According to r²SCAN, Ta5W4Cu (P4/mmm) has a real permittivity ε′ at 633 nm of -1.9 and an imaginary part of the dielectric constant at a wavelength of 633 nm of 20. At the r²SCAN level, tetragonal Ga5CuMg4 (I4, #79) shows a real permittivity ε′ at 633 nm of -7.5 and an imaginary part of the dielectric constant at a wavelength of 633 nm of 40. According to r²SCAN+rVV10, orthorhombic BiGaLa2 (Cmcm, #63) has a real permittivity ε′ at 633 nm of 7.7 and an imaginary part of the dielectric constant at a wavelength of 633 nm of 15. At the r²SCAN level, ScTiNi4Ga2 (P-6m2) shows a real permittivity ε′ at 633 nm of 4.0 and an imaginary part of the dielectric constant at a wavelength of 633 nm of 20. At the r²SCAN level, orthorhombic Ga3Cu2Y3 (Cmcm, #63) shows a real permittivity ε′ at 633 nm of -3.5 and an imaginary part of the dielectric constant at a wavelength of 633 nm of 13. At the r²SCAN level, tetragonal ZnNbTa2 (P4/mmm, #123) shows a real permittivity ε′ at 633 nm of -2.5 and an imaginary part of the dielectric constant at a wavelength of 633 nm of 27. At the r²SCAN level, hexagonal Au3Mg6Sr2 (P-62m, #189) shows a real permittivity ε′ at 633 nm of -17 and an imaginary part of the dielectric constant at a wavelength of 633 nm of 8.4. At the r²SCAN level, tetragonal ScCa4S5 (I4/mmm, #139) shows a real permittivity ε′ at 633 nm of 3.3 and an imaginary part of the dielectric constant at a wavelength of 633 nm of 0.22. According to r²SCAN, W5N6 (P63/mcm) has a real permittivity ε′ at 633 nm of 12 and an imaginary part of the dielectric constant at a wavelength of 633 nm of 19. According to r²SCAN, Mg7Ga5 (C2/m) has a real permittivity ε′ at 633 nm of -37 and an imaginary part of the dielectric constant at a wavelength of 633 nm of 21. At the r²SCAN level, hexagonal Al9Rh2Ca (P6/mmm, #191) shows a real permittivity ε′ at 633 nm of 16 and an imaginary part of the dielectric constant at a wavelength of 633 nm of 32. At the r²SCAN level, Cr5Pt3 (Cmmm) shows a real permittivity ε′ at 633 nm of 5.1 and an imaginary part of the dielectric constant at a wavelength of 633 nm of 23. At the r²SCAN level, orthorhombic Au2La5Si2 (Cmce, #64) shows a real permittivity ε′ at 633 nm of -3.8 and an imaginary part of the dielectric constant at a wavelength of 633 nm of 14. At the r²SCAN level, tetragonal Pb2Lu (I4/mmm, #139) shows a real permittivity ε′ at 633 nm of -17 and an imaginary part of the dielectric constant at a wavelength of 633 nm of 22. According to r²SCAN, rhombohedral AgCuPd2 (R3m, #160) has a real permittivity ε′ at 633 nm of -7.8 and an imaginary part of the dielectric constant at a wavelength of 633 nm of 17. According to r²SCAN, orthorhombic Ga8Zn3Ag2 (Cmmm, #65) has a real permittivity ε′ at 633 nm of -33 and an imaginary part of the dielectric constant at a wavelength of 633 nm of 26. At the r²SCAN level, Ba4In2P (I4/mmm) shows a real permittivity ε′ at 633 nm of 2.2 and an imaginary part of the dielectric constant at a wavelength of 633 nm of 7.5. At the r²SCAN level, cubic AlGaPtRu (F-43m, #216) shows a real permittivity ε′ at 633 nm of 3.0 and an imaginary part of the dielectric constant at a wavelength of 633 nm of 16. According to r²SCAN, trigonal Al8Zr3Sc (P3m1, #156) has a real permittivity ε′ at 633 nm of 4.0 and an imaginary part of the dielectric constant at a wavelength of 633 nm of 26. According to r²SCAN, cubic Cu6TlO8I (Fm-3m, #225) has a real permittivity ε′ at 633 nm of 6.0 and an imaginary part of the dielectric constant at a wavelength of 633 nm of 7.7. At the r²SCAN level, tetragonal Al3CuLa4 (P4/mmm, #123) shows a real permittivity ε′ at 633 nm of -4.1 and an imaginary part of the dielectric constant at a wavelength of 633 nm of 27. At the r²SCAN level, tetragonal AlPtNi2 (I-4m2, #119) shows a real permittivity ε′ at 633 nm of -9.3 and an imaginary part of the dielectric constant at a wavelength of 633 nm of 27. At the r²SCAN level, rhombohedral ZnMg3Ca2 (R-3m, #166) shows a real permittivity ε′ at 633 nm of -16 and an imaginary part of the dielectric constant at a wavelength of 633 nm of 5.9. According to r²SCAN, tetragonal MoNb2Ta (I4/mmm, #139) has a real permittivity ε′ at 633 nm of -3.0 and an imaginary part of the dielectric constant at a wavelength of 633 nm of 20. According to r²SCAN, tetragonal W2CaSi2C (P4/mmm, #123) has a real permittivity ε′ at 633 nm of 6.8 and an imaginary part of the dielectric constant at a wavelength of 633 nm of 22. According to r²SCAN, tetragonal AlAu5Ag4 (P4/mmm, #123) has a real permittivity ε′ at 633 nm of -19 and an imaginary part of the dielectric constant at a wavelength of 633 nm of 9.5. At the r²SCAN level, tetragonal InPtGe (P4/nmm, #129) shows a real permittivity ε′ at 633 nm of -12 and an imaginary part of the dielectric constant at a wavelength of 633 nm of 14. At the r²SCAN level, tetragonal Tl3HgNa4 (P-4m2, #115) shows a real permittivity ε′ at 633 nm of -17 and an imaginary part of the dielectric constant at a wavelength of 633 nm of 31. According to r²SCAN, IrAgGa4 (Cmmm) has a real permittivity ε′ at 633 nm of -3.3 and an imaginary part of the dielectric constant at a wavelength of 633 nm of 19. At the r²SCAN level, tetragonal Zn4Cu2Sr (I4/mmm, #139) shows a real permittivity ε′ at 633 nm of -2.9 and an imaginary part of the dielectric constant at a wavelength of 633 nm of 15. At the r²SCAN level, orthorhombic SnRh5Mg6 (Immm, #71) shows a real permittivity ε′ at 633 nm of -12 and an imaginary part of the dielectric constant at a wavelength of 633 nm of 17. According to r²SCAN+rVV10, monoclinic Pd2La3Sb4 (C2/m, #12) has a real permittivity ε′ at 633 nm of 4.8 and an imaginary part of the dielectric constant at a wavelength of 633 nm of 17.